First-principles data

compound & space group & theory & unit cell volume (16 atoms) [Å³] \\
\hline
monoclinic Au1 Co1 Na2 O4 & Cm & HSE12s & 225.5 \\